Simulation summary

| crystal | symmetry | theory | result |
|---|---|---|---|
| LaVO4 | I41/a | DFT (r2SCAN) | unit-cell volume 323.0 Å³; number of atoms in the cell 24; volume per atom 13.46 Å³ |
| L12 ScPt3 | Pm-3m | DFT (r2SCAN) | volume of the conventional unit cell (4 atoms) 62.96 Å³; volume per atom 15.74 Å³ |
| In2O3 | C2/m, monoclinic | SevenNet-l3i5 (machine-learned potential) | cell volume V (30 atoms) 383.0 Å³ |
| CaMg2Pd | Cmcm, orthorhombic | DFT (r2SCAN) | volume of the conventional unit cell (Z = 4) 369.1 Å³; volume per atom 23.07 Å³ |
| Mo3MnB4 | Pm, monoclinic | DFT (r2SCAN) | unit cell volume (Z = 1) 80.16 Å³; volume per atom 10.02 Å³ |
| TiNb2C2 | R-3m, rhombohedral | DFT (r2SCAN) | unit cell volume (hexagonal axes) 188.0 Å³; number of formula units Z 3 |
| CaPt3Cu2 | P6/mmm | TM | volume of the conventional unit cell 100.1 Å³; number of atoms in the cell 6 |
| Gd3Zr2B10 | P6/mmm | DFT (PBE) | conventional cell volume (15 atoms) 172.2 Å³ |